{"compound": "AuCrMoO6Ti", "space_group": "P2_1/c", "method": "r²SCAN+U", "volume of the conventional unit cell [Å³]": 961.6, "number of formula units Z": 8}